Simulation summary

[r²SCAN+rVV10] HfGeO4 (I41/a), (105) surface: surface energy = 1.80 J/m²
[r2SCAN meta-GGA] monoclinic Cu₂In₂MgS₅ (Cm), (100) surface (remark: may be polar): surface energy = 0.67 J/m²
[r²SCAN+rVV10] monoclinic Bi₃Se₂Te₂ (C2/m), (113̄) surface: surface energy = 0.33 J/m²
[r²SCAN+rVV10] orthorhombic As₂BaMgSr (Cmc2₁), (150) surface: surface energy = 0.83 J/m²